[r2SCAN meta-GGA] CaGeIn (space group C2/m): real permittivity ε′ at 633 nm = 6.3, imaginary part of the dielectric constant at a wavelength of 633 nm = 26
[r2SCAN meta-GGA] FeIr2Zn (space group P4/mmm), Cd-for-Zn substitution, 1 in 8: DOS near E_F (about ±0.4 eV) = 0.678 states/eV per atom, DOS spin polarization near E_F = -0.11 %, total magnetization of the cell = 0.158 Bohr magnetons, highest spin moment of any atom = 2.944 Bohr magnetons
[PET-OMat-S (machine-learned potential)] Au3AsSSe3 (space group Cm): average volume per atom = 26 Å3/atom
[r2SCAN+rVV10 shifted to the HSE06 gap] Ag2CeCl8K (space group P-1): clamped-ion dielectric permittivity ε(∞) = 18.0, real part of the complex refractive index at 589 nm = 1.67, zero-frequency electronic birefringence Δn(0) = 4.671, Δn at 589 nm = 1.568, energy at which direct absorption first reaches 1 per micrometre = 0.48 eV